[r²SCAN] Li8Sr [Fm-3m]: total spin moment = 0.00 μB/formula unit